Calculated properties

According to r2SCAN, LaMg2PtIn (I4mm) has an optical dielectric constant (real part, 633 nm) of -7.9 and an imaginary permittivity ε″ at 633 nm of 14.
According to MS-B86bl, GdInS2 (R-3m) has a net magnetic moment μ of 1.75 Bohr magnetons per atom.
At the r2SCAN level, monoclinic K3Ca2OsO6 (#12) shows a θ_CW of -40 K.
According to r2SCAN, cubic RhSbSe (#198) has a Se-site V_zz of 7.88 ×10²¹ V/m² and a Se-site field-gradient asymmetry parameter of 0.00.